First-principles data

Q: What does r2SCAN+rVV10 give for NaWO3(OH)·H2O [P21]?
A: The unit cell volume is 192.2 Å³ and the number of atoms in the cell is 20.

Task: estimate the r2SCAN+rVV10 result for CsPbO(CO3) [P1].
Answer: unit cell volume 238.6 Å³ and number of formula units Z 2

Q: What does DFT-r2SCAN give for SeO2 [Pmc21]?
A: The unit cell volume (Z = 4) is 177.1 Å³.

Q: What does DFT-PBEsol give for LiFeO$_{2}$ [I4$_{1}$/amd]?
A: The unit cell volume (32 atoms) is 284.2 Å³.

Q: What does DFT-HSE06 give for BeGaAlTe$_{4}$ [I$\bar{4}$]?
A: The unit cell volume is 403.6 Å³ and the number of atoms in the cell is 14.

Q: What does DFT-r2SCAN give for LiBa$_{2}$Sr$_{2}$Bi$_{3}$O$_{12}$ [Fmmm]?
A: The unit cell volume is 1197 Å³, the number of atoms in the cell is 80 and the volume per atom is 14.97 Å³.

Task: estimate the SevenNet-0 (machine-learned potential) result for CuAgO$_{2}$ [I4$_{1}$22].
Answer: unit cell volume 208.7 Å³, number of atoms in the cell 16 and volume per atom 13.04 Å³

Q: What does DFT-r2SCAN give for CoPd15Se32 [P-1]?
A: The unit cell volume is 1005 Å³ and the number of atoms in the cell is 48.

Task: estimate the MACE-MPA-0 (machine-learned potential) result for B82 Ni$_{2}$In.
Answer: unit cell volume (Z = 2) 84.75 Å³ and volume per atom 14.12 Å³

Q: What does BLYP give for NdB$_{6}$ [Pm$\bar{3}$m]?
A: The unit cell volume is 72.24 Å³ and the number of formula units Z is 1.

Task: estimate the r2SCAN+rVV10 result for PbTaO$_{4}$ [C2].
Answer: unit cell volume (Z = 4) 330.5 Å³

Q: What does PBE+U give for KNiAs$_{3}$O$_{9}$ [P$\bar{6}$c2]?
A: The unit cell volume (28 atoms) is 439.3 Å³.

Q: What does MACE-MPA-0 (machine-learned potential) give for NaBiRu$_{2}$O$_{6}$ [R3]?
A: The unit cell volume (hexagonal axes, Z = 3) is 361.8 Å³ and the volume per atom is 12.06 Å³.

Q: What does Stillinger-Weber (force field) give for CdZn$_{4}$SeTe$_{4}$ [Cm]?
A: The unit cell volume is 563.6 Å³ and the number of formula units Z is 2.

Q: What does PET-OMat-S (machine-learned potential) give for Heusler Rh2MnSn [Fm-3m]?
A: The unit cell volume is 249.1 Å³, the number of formula units Z is 4 and the volume per atom is 15.57 Å³.

Q: What does DFT-r2SCAN give for Sr$_{2}$Ag(AsO$_{4}$)$_{2}$ [C2/m]?
A: The unit cell volume is 415.0 Å³, the number of atoms in the cell is 26 and the volume per atom is 15.96 Å³.